Calculated properties

ordered AlAs0.5P0.5 (P-4m2, No. 115), SL with (m, n) = (4, 4)
functional: DFT-PBE
computed band gap Eg: 1.4 eV

Li2Mg4Ni9P3 (R-3m)
functional: DFT-r2SCAN
enthalpy of formation: -0.5 eV atom⁻¹

SnSiO4 (I41md)
functional: DFT-PBEsol
C33: 572.1 GPa
C44: 73.05 GPa
maximum phonon frequency at Γ (simulation cell): 853.6 cm^-1

lithium iron(III) oxide (I-42d, No. 122)
functional: PBE+U
largest atomic magnetic moment: 3.59 μ_B
Js: 0.00 T
energy gain of the FM state over the most stable alternative spin configuration: -334 meV per magnetic atom
measured: LiFeO2 (tetragonal, I41/amd): ordered moment 4.5 μB (for Fe, 77 K)

NbWMo (P3m1, No. 156), (11-20) surface, 11.2 Å thick
functional: revPBE
DOS near EF (about ±0.2 eV): 0.704 states/eV per atom

Cs2PbI2Cl2 (I4/mmm, No. 139)
functional: r²SCAN+rVV10
crystal density: 4.42 g/cm^3
energy above the convex hull of competing phases: -7 meV/atom
cohesive energy per atom: 3.14 eV atom⁻¹

BN (P63/mmc), +1% biaxial strain in the (0001) plane
functional: vdW-DF-C09
CBM effective mass: 0.54 m0

PbBeSiO4 (Cc, No. 9)
functional: DFT-HSE06
computed band gap Eg: 5.2 eV

LiTl3Cl6 (Fm-3m, No. 225)
functional: rev-vdW-DF2
magnetization M: 0.0 μB per atom

LuOBr (P4/nmm)
functional: optB86b-vdW
crystal density: 7.64 g/cm^3
energy above the convex hull of competing phases: 18 meV/atom

Ta2WN3 (P-6m2, No. 187)
functional: DFT-r2SCAN
enthalpy of formation: -0.9 eV atom⁻¹

lithium iron arsenide (P-62m, No. 189), transition: Néel
functional: PBE force theorem
force-theorem Weiss temperature: -153 K